DFT results

At the r²SCAN level, CuMnF5 (space group C2/c) shows a M_tot per f.u. of 3.00 μB. According to r²SCAN, Co3NiAlSi3 (space group R3) has a magnetic moment of 0.00 μB/formula unit. According to r²SCAN, Li8Hg (space group I4/mmm) has a total moment μ_tot of 0.00 μB per formula unit. At the r²SCAN level, La3RuGe (space group Pm) shows a total moment μ_tot of 0.2 μB per formula unit. At the r²SCAN level, Ti3N (space group P-31m) shows a total magnetic moment per formula unit of 0.00 μB. At the r²SCAN+U level, BiMn3Sb5O18 (space group P3) (remark: the magnetic order is undecided) shows a net moment of 0.00 μB/formula unit. At the r²SCAN level, brownmillerite Ca2MnAlO5 shows a magnetic moment per formula unit of 4.00 μB. According to r²SCAN, KTi4N5 (space group R-3m) has a M_tot per f.u. of 0.00 μB.